DFT results

LiBaLaMoO₆ (R3)
functional: r²SCAN
ΔEf: -2.86 eV atom⁻¹

Al₄NP₂As (P4̄m2)
functional: r2SCAN+rVV10
remark: doubtful: it includes the strain energy of another functional's geometry
ΔEf: -0.73 eV atom⁻¹

CaAuAs (P6̄m2)
functional: PET-OMAD-S (machine-learned potential)
ΔEf: -0.83 eV atom⁻¹

Si13F42 (Pm)
functional: HSE
ΔEf: -3.11 eV atom⁻¹